Simulation summary

LaIr₄Zn₈ [I4/mmm] | DFT (r2SCAN) | ΔE_hull 46 meV/atom | cohesive energy Ec 3.78 eV atom⁻¹ | DOS at EF 0.34 per eV per atom | bare linear specific-heat coefficient γb 10.5 mJ/(mol K²) | density ρ 11.54 g/cm^3 | ΔEf with SOC -0.367 eV atom⁻¹
BaPtZnSn₂ [P4/nmm] | DFT (r2SCAN) | ΔE_hull 0.0 meV/atom | cohesive energy Ec 3.84 eV atom⁻¹ | DOS at EF 0.37 per eV per atom | bare linear specific-heat coefficient γb 4.40 mJ/(mol K²) | density ρ 8.49 g/cm^3 | ΔEf with SOC -0.690 eV atom⁻¹